DFT results

crystalline Hf3V electrode on a-Al2O3, with 4.5 interfacial O atoms per nm² by DFT (r2SCAN) (remark: a learned potential made the glass) => vacuum work function of the electrode cleaved from the insulator 3.766 eV, unrelaxed W_sep 3.376 J m⁻²
crystalline Ta3HfC4 electrode on a-ZrO2, with 4.5 interfacial O atoms per nm² by DFT (r2SCAN) (remark: a learned potential made the glass) => vacuum work function of the electrode cleaved from the insulator 5.151 eV
PtTl electrode on a-Al2O3 by DFT (r2SCAN) (remark: a learned potential made the glass) => vacuum work function of the electrode cleaved from the insulator 3.808 eV, unrelaxed W_sep 0.307 J m⁻²
Ni3Ta electrode on a-ZrO2 by DFT (r2SCAN) (remark: a learned potential made the glass) => vacuum work function of the electrode cleaved from the insulator 4.340 eV, unrelaxed W_sep 2.509 J m⁻²
Ni3Pt electrode on a-ZrO2 by DFT (r2SCAN) (remark: a learned potential made the glass) => vacuum work function of the electrode cleaved from the insulator 4.49 eV, unrelaxed W_sep 1.97 J m⁻²
Ni3Au electrode on a-ZrO2 by DFT (r2SCAN) (remark: a learned potential made the glass) => vacuum work function of the electrode cleaved from the insulator 4.52 eV, unrelaxed W_sep 1.26 J m⁻²
largely disordered AlZr electrode on a-ZrO2, with 7 interfacial O atoms per nm² by DFT (r2SCAN) (remark: a learned potential made the glass) => vacuum work function of the electrode cleaved from the insulator 3.725 eV
NbRh electrode on a-HfO2 by DFT (r2SCAN) (remark: a learned potential made the glass) => vacuum work function of the electrode cleaved from the insulator 4.052 eV, unrelaxed W_sep 2.710 J m⁻²
largely disordered Be3Zr on amorphous HfO2 with 4.5 O/nm² between them by DFT (r2SCAN) (remark: a learned potential made the glass) => vacuum work function of the electrode cleaved from the insulator 3.764 eV
crystalline HfTaC2 on amorphous HfSiO4 with 4.5 O/nm² between them by DFT (r2SCAN) (remark: a learned potential made the glass) => vacuum work function of the electrode cleaved from the insulator 4.667 eV
largely disordered HfPt on amorphous HfSiO4 with 7 O/nm² between them by DFT (r2SCAN) (remark: a learned potential made the glass) => vacuum work function of the electrode cleaved from the insulator 4.287 eV
crystalline MoW electrode on a-Al2O3 by DFT (r2SCAN) (remark: a learned potential made the glass) => vacuum work function of the electrode cleaved from the insulator 4.576 eV, unrelaxed W_sep 2.129 J m⁻²
crystalline Ti3ZrN4 electrode on a-Al2O3, with 7 interfacial O atoms per nm² by DFT (r2SCAN) (remark: a learned potential made the glass) => vacuum work function of the electrode cleaved from the insulator 5.512 eV
largely disordered LuW electrode on a-Al2O3, with 4.5 interfacial O atoms per nm² by DFT (r2SCAN) (remark: a learned potential made the glass) => vacuum work function of the electrode cleaved from the insulator 3.262 eV
largely disordered Cr3Zr electrode on a-ZrO2 by DFT (r2SCAN) (remark: a learned potential made the glass) => vacuum work function of the electrode cleaved from the insulator 3.655 eV, unrelaxed W_sep 4.162 J m⁻²
Fe3Al electrode on a-HfO2 by DFT (r2SCAN) (remark: a learned potential made the glass) => vacuum work function of the electrode cleaved from the insulator 4.21 eV, unrelaxed W_sep 2.40 J m⁻²